At the RPBE level, the (012) surface of HfZrN (Pmn21) shows a non-dissociative N2 adsorption energy with the RPBE functional of -3.07 eV.